Simulation summary

NiCo5TaHf [Immm] by r2SCAN -> unit cell volume 196.0 Å³, number of formula units Z 2
BeK4N2 [R-3m] by HSE06 -> unit cell volume (hexagonal axes, 21 atoms) 449.0 Å³
monoclinic Ga2S3 by WC -> unit cell volume (Z = 4) 430.0 Å³
TiSnSr2O6 [P4/mmm] by PBEsol -> volume of the unit cell 126.4 Å³, number of atoms in the cell 10